r2SCAN+rVV10 predicts that Ag substituting for Pt (next to 8 Nb and 4 Pt) in Nb2Pt3 (C2/m) (1 in 21) has a DOS within ~0.4 eV of E_F of 0.598 states/eV per atom. r2SCAN+rVV10 shifted to the HSE06 gap gives AgScSnTe3 (Cmcm) an a-axis refractive index at 589 nm of 5.32, a refractive index along the b axis at 589 nm of 5.30 and a refractive index n in the crystallographic c direction at λ = 589 nm of 4.91. r2SCAN+rVV10 predicts that tetragonal NbTe4(100) on top of monoclinic ZrO2(11-1) (remark: this method failed a lab check: work of separation) has a work of separation W_sep of 0.42 J/m2. r²SCAN predicts that CrPd6Ga intermetallic (P4/mmm, No. 123) has a DOS at the Fermi level of 0.96 per eV per atom. As measured, GaN (P63mc) has a zone-centre LO phonon of 741 cm⁻¹ (E1, Raman) and a Debye temperature of 600 K (298 K). r²SCAN gives GaN (gallium nitride) (P4_2/mnm, No. 136) a maximum phonon wavenumber of 783 cm-1, a highest LO phonon frequency at Γ of 783 cm-1, a mean phonon frequency of 416 cm-1, an equivalent Debye temperature for the first phonon frequency moment of 798 K, a maximum phonon gap of 35 cm-1 and a zero-point energy of 77.3 meV atom⁻¹. HSE gives scheelite CaO4W a calculated band gap of 5.65 eV. r²SCAN predicts that Cd2HgS2Se (P1, No. 1) has a lowest zone-center optical phonon frequency (negative if imaginary) of 26.23 cm-1. r2SCAN+rVV10 shifted to the HSE06 gap predicts that C7H5NdO7S (P-1, No. 2) has a refractive index at 589 nm for light polarized at 23° to b of 1.62, a refractive index at 589 nm for light polarized at 27° to a of 1.90 and a principal refractive index at 589 nm (axis nearly normal to the ab plane) of 1.98. r²SCAN predicts that GaO6PbTe (P-31c, No. 163) has a number of electrons in occupied 4p states per Ga atom of 0.7, an occupied Ga 4p band centre relative to E_F of -4.80 eV, a number of electrons in occupied 5s states per Te atom of 0.7, an occupied Te 5s band centre relative to E_F of -10.46 eV, a number of electrons in occupied 5p states per Te atom of 1.3 and an occupied Te 5p band centre relative to E_F of -6.18 eV. r2SCAN+rVV10 gives Br3Cl3GdNa3 (R3, No. 146) a number of electrons in occupied 5d states per Gd atom of 1.6, a number of electrons in occupied 4f states per Gd atom of 7.1, a DOS-weighted average of E − E_VBM over occupied Gd 4f states of -3.58 eV, a number of electrons in occupied 4p states per Br atom of 5.6, a DOS-weighted average of E − E_VBM over occupied Br 4p states of -0.92 eV and a number of electrons in occupied 3p states per Cl atom of 5.6. HSE gives Co(VO)2(PO4)2·4H2O (P-1, No. 2) a calculated minimum vertical gap between the valence and conduction bands of 4.09 eV. r2SCAN+rVV10 predicts that ε-GaSe(0001) on top of hexagonal Si3N4(0001) has a work of separation W_sep of 0.413 J/m2, a shortest nearest-neighbour distance across the interface of 2.73 Å and an interfacial dipole of -1.43 eV. r²SCAN predicts that TaMoIr6 intermetallic (P-6m2, No. 187) has an average volume per atom of 14.6 Å3/atom. r2SCAN+U gives BiMg30NiO32 (bismuth magnesium nickel oxide) (Pmmm, No. 47) a magnetization M of 0.02 μ_B/atom. r2SCAN+rVV10 gives Ti5Si2Sb2 (Cmce) a B_0 of 126 GPa. r2SCAN with hybrid band edges predicts that amorphous Ta1O1.52N0.65 on 4H-SiC (remark: a learned potential made the glass) has a band offset VBM(4H-SiC) − VBM(Ta1O1.52N0.65) of 0.957 eV. r²SCAN predicts that La2MnIr4As3 (lanthanum manganese iridium arsenide) (P-4m2, No. 115) has a shortest Ir–As bond length of 2.44 Å, a shortest Mn–Ir bond length of 2.49 Å and a shortest La–As bond length of 3.22 Å. r2SCAN+U shifted to the HSE06 gap predicts that Ba2NdUO6 (C2/m) has a refractive index n (λ → ∞) of 1.98, a high-frequency dielectric constant ε_∞ of 3.94, an index of refraction n for 589 nm light of 2.02, an optical anisotropy Δn in the long-wavelength limit of 0.024, a Δn(589 nm) of 0.026 and a reciprocal dispersive power of 37. r²SCAN gives Hf2PdCu3Al2 (P-4m2) a DOS at the Fermi level of 0.23 per eV per atom. MACE-MPA-0 (machine-learned potential) predicts that Ag3Bi intermetallic (Pmmn, No. 59) (at the lattice parameters of Ag3Sb) has a lowest zone-center optical phonon frequency (negative if imaginary) of 43.34 cm-1. r²SCAN gives Sc2Co3Ru intermetallic (P6_3/mmc, No. 194) a spectral width of the hyperbolic regime of 0.00 eV and an average imaginary part of the interband relative permittivity (800–2500 nm) of 52. r²SCAN gives Lu3CuO6 (lutetium copper oxide) (P-1, No. 2) (-3% [010] uniaxial strain) an average volume per atom of 12.1 Å3/atom. In the lab, As2SiZn (I-42d) shows a smallest direct gap of 2.13 eV (300 K, A transition, electroreflectance) and a band gap of 1.7 eV (chalcopyrite, 298 K). HSE predicts that chalcopyrite As2SiZn has a calculated minimum vertical gap between the valence and conduction bands of 1.77 eV and a calculated band gap in the presence of spin-orbit coupling of 1.70 eV. r2SCAN+rVV10 gives NaPbBiBr6 (sodium lead bismuth bromide) (P-31c, No. 163) a distance to the convex hull of 27 meV atom⁻¹, a cohesion energy of 2.83 eV atom⁻¹, a D_calc of 5.02 g/cm3 and a formation energy per atom including spin-orbit coupling of -1.016 eV atom⁻¹.